* YCo3Ni2 (P6/mmm): r²SCAN+DMFT at 600 K with a fixed double counting magnetic-ion PDOS normalized to the total DOS at the poorer DMFT gap edge (0 when the gap is absent or determined by a wide band) 0.00 %, electronic heat capacity coefficient by DMFT 46.8 mJ/(mol K²)
* NaSbF4 (P2_1/c): r²SCAN+rVV10 heat capacity C_v at 50 K 36.0 J/(mol K), heat capacity C_v at 100 K 73.2 J/(mol K), heat capacity C_v at 200 K 114.0 J/(mol K), heat capacity C_v at 298 K 130.2 J/(mol K), heat capacity C_v at 600 K 144.0 J/(mol K), heat capacity C_v at 1000 K 147.6 J/(mol K)